dinickel silicide in Fm-3m, cubic
functional: DFT-PBEsol
cell volume V (12 atoms): 145.1 Å³

CaPdAl5 in P4/mmm
functional: DFT-r2SCAN
cell volume (7 atoms): 128.4 Å³

Rb2AgI3 in P-3m1
functional: DFT-PBEsol
cell volume: 235.3 Å³
number of atoms in the cell: 6

CoNi2Cu3 in Pm
functional: DFT-PBEsol
volume of the unit cell (Z = 1): 64.90 Å³

ScWMn<sub>4</sub> in F-43m, cubic
functional: DFT-r2SCAN
unit cell volume (Z = 4): 354.2 Å³

GaB<sub>5</sub>N<sub>4</sub>P<sub>2</sub> in Amm2, orthorhombic
functional: PBE+D3(BJ)
volume of the conventional unit cell: 279.4 Å³
number of atoms in the cell: 24

C14 ScOs<sub>2</sub>
functional: DFT-PBE
unit-cell volume (Z = 4): 201.1 Å³

MgCd<sub>3</sub>O<sub>4</sub> in P-43m, cubic
functional: DFT-r2SCAN
unit cell volume: 120.4 Å³
number of atoms in the cell: 8